Simulation summary

With PBE+D3(BJ), we obtain for AlB5N6 (space group P-6m2) a conventional cell volume (Z = 1) of 119.1 Å³ and a volume per atom of 9.923 Å³.
Calculations on AlGa2InP4 (space group Cm) with PET-OMat-S (machine-learned potential) yield a conventional cell volume of 355.2 Å³ and a number of formula units Z of 2.